Simulation summary

Q: What does DFT-r2SCAN give for rhombohedral ScNiPt₃Au (#160)?
A: The cell volume V (hexagonal axes) is 287.2 Å³ and the number of formula units Z is 3.

Task: estimate the r2SCAN+rVV10 result for monoclinic chromium sesquiselenide (Cr₂Se₃) (#15).
Answer: cell volume 1598 Å³ and number of formula units Z 16

Q: What does DFT-PBEsol give for Ag3VO4 (I-42m)?
A: The volume of the unit cell is 236.2 Å³ and the number of formula units Z is 2.

Task: estimate the MACE-MPA-0 (machine-learned potential) result for rhombohedral Mg₂Hg₂SeTe₃ (#160).
Answer: unit cell volume (hexagonal axes) 822.6 Å³ and number of formula units Z 3

Task: estimate the DFT-r2SCAN result for KInW2O8 (R-3).
Answer: conventional cell volume (hexagonal axes, 36 atoms) 581.8 Å³

Task: estimate the MACE-MPA-0 (machine-learned potential) result for orthorhombic HfVAl₂N₂ (#38).
Answer: unit cell volume (12 atoms) 143.2 Å³ and volume per atom 11.94 Å³

Task: estimate the MACE-MPA-0 (machine-learned potential) result for orthorhombic Ni₄O₅ (#63).
Answer: cell volume 334.7 Å³, number of formula units Z 4 and volume per atom 9.296 Å³

Q: What does DFT-PBE give for monoclinic Zr₂Si₂SO₇ (#8)?
A: The cell volume V (Z = 2) is 305.5 Å³.

Q: What does r2SCAN+rVV10 give for monoclinic Ba₂CaAg₂S₄ (#12)?
A: The unit-cell volume (Z = 2) is 436.1 Å³ and the volume per atom is 24.23 Å³.

Task: estimate the DFT-PBEsol result for tetragonal Ti₄MoCu₃ (#123).
Answer: cell volume 115.1 Å³ and number of formula units Z 1

Q: What does DFT-r2SCAN give for cubic CsRb₂P (#225)?
A: The unit cell volume is 594.4 Å³ and the number of formula units Z is 4.

Q: What does DFT-HSE06 give for orthorhombic disilver oxide (Ag₂O) (#63)?
A: The unit-cell volume (12 atoms) is 196.8 Å³.

Task: estimate the DFT-r2SCAN result for rhombohedral Hf₃WN₆ (#146).
Answer: unit cell volume (hexagonal axes, Z = 3) 365.7 Å³ and volume per atom 12.19 Å³

Task: estimate the DFT-PBEsol result for monoclinic Rb₂Ra₂S₃ (#12).
Answer: unit cell volume 585.3 Å³, number of formula units Z 2 and volume per atom 41.81 Å³

Task: estimate the PET-OMat-S (machine-learned potential) result for monoclinic CoGe (C2/m).
Answer: unit-cell volume 214.3 Å³ and number of formula units Z 8

Task: estimate the r2SCAN-L result for antifluorite disodium telluride.
Answer: volume of the unit cell 379.0 Å³ and number of atoms in the cell 12

Q: What does DFT-HSE06 give for Ca2Cu2ZnO2S2 (I4/mmm)?
A: The unit cell volume is 265.8 Å³ and the number of atoms in the cell is 18.

Task: estimate the MACE-MPA-0 (machine-learned potential) result for tetragonal Pt₆ZnAl (#123).
Answer: unit cell volume 121.0 Å³, number of atoms in the cell 8 and volume per atom 15.12 Å³

Task: estimate the r2SCAN+rVV10 result for hexagonal LiTaO₂ (#194).
Answer: volume of the unit cell (Z = 2) 75.12 Å³

Q: What does DFT-r2SCAN give for Hf2Nb7B2C9 (Cmmm)?
A: The volume of the conventional unit cell is 438.4 Å³ and the number of formula units Z is 2.

Task: estimate the DFT-PBE result for orthorhombic Sc₂YAl₃O₉ (#65).
Answer: unit cell volume (30 atoms) 298.3 Å³ and volume per atom 9.942 Å³

Task: estimate the r2SCAN+rVV10 result for orthorhombic beryllium silicon nitride.
Answer: volume of the unit cell (Z = 4) 133.0 Å³

Task: estimate the r2SCAN+SOC result for tetragonal Sr₃CaZn₂ (#123).
Answer: cell volume V 214.3 Å³ and number of formula units Z 1

Q: What does r2SCAN+SOC give for tetragonal MgLaZnIn₂ (#119)?
A: The conventional cell volume (10 atoms) is 247.3 Å³.

Q: What does DFT-PBEsol give for tetragonal Ni₂CoPtAl₄ (#123)?
A: The conventional cell volume is 98.13 Å³, the number of formula units Z is 1 and the volume per atom is 12.27 Å³.

Q: What does DFT-PBEsol give for Rh3Ni5 (Cmmm)?
A: The volume of the unit cell (Z = 2) is 186.1 Å³ and the volume per atom is 11.63 Å³.

Task: estimate the r2SCAN+U result for Hg2WO4 (C2/c).
Answer: unit-cell volume 458.9 Å³ and number of atoms in the cell 28

Task: estimate the DFT-r2SCAN result for monoclinic cuprous dichromate (Cu₂Cr₂O₇) (#12).
Answer: unit cell volume (22 atoms) 275.0 Å³

Q: What does MACE-MPA-0 (machine-learned potential) give for Au3Bi2PS6 (P-3m1)?
A: The volume of the unit cell is 246.8 Å³, the number of formula units Z is 1 and the volume per atom is 20.57 Å³.

Task: estimate the r2SCAN+D3(BJ) result for trigonal WTiS₂Se₂ (#156).
Answer: conventional cell volume (6 atoms) 118.9 Å³

Task: estimate the r2SCAN+D3(BJ) result for monoclinic Cu₂SbNS₈ (#5).
Answer: unit cell volume (Z = 2) 556.3 Å³

Q: What does HSE06+D3 give for monoclinic SnTeS₄ (#10)?
A: The unit-cell volume (6 atoms) is 145.2 Å³.